{"formula": "BaNiO2", "case": "(100) film, about 14 Å thick, with Se for the outermost O", "xc": "HISS", "largest atomic spin magnetic moment [Bohr magnetons]": 0.448}
{"formula": "LiY2RuO6", "sg": "C2/m", "xc": "PBEsol", "largest atomic spin magnetic moment [Bohr magnetons]": 1.924}
{"formula": "Ag1 Ba1 Na1 Se4 V1", "sg": "I4̄", "xc": "HISS", "largest atomic spin magnetic moment [Bohr magnetons]": 1.842}
{"formula": "ZnCrF6", "sg": "R-3", "xc": "PBEsol", "largest atomic spin magnetic moment [Bohr magnetons]": 1.707}